Computed values

monoclinic HfO2 (space group P21/c), La on Hf's site next to S on O's site by DFT (r2SCAN) (remark: the host may rearrange around La_Hf–S_O(+3); a level of La_Hf–S_O may be missing) -> metastable transition level (4+/3+) above Ev -0.13 eV, metastable triple donor level (3+/2+) above Ev 1.31 eV
monoclinic ZrO2 (space group P21/c), Mg on Zr's site next to a vacancy of O by hybrid DFT (HSE06) -> metastable donor level (+/0) above Ev 0.76 eV, metastable donor level (+/0) below Ec 4.45 eV
anatase TiO2 (space group I41/amd), nitrogen incorporated on the oxygen sublattice complexed with magnesium incorporated on the titanium sublattice (N_O–Mg_Ti) by hybrid DFT (HSE06) -> metastable triple acceptor level (2−/3−) above Ev 2.10 eV, metastable triple acceptor level (2−/3−) below Ec 1.54 eV
β-Si3N4 (space group P63/m), Mg on Si's site next to interstitial O by hybrid DFT (HSE06) (remark: Mg_Si–O_i can rearrange into a lower defect) -> metastable triple acceptor level (2−/3−) above Ev 3.90 eV, metastable triple acceptor level (2−/3−) below Ec 1.87 eV
cuprite Cu2O, sodium incorporated on the copper sublattice complexed with chlorine incorporated on the oxygen sublattice (Na_Cu–Cl_O) by hybrid DFT (HSE06) -> metastable donor level (+/0) above Ev 1.27 eV, metastable donor level (+/0) below Ec 0.76 eV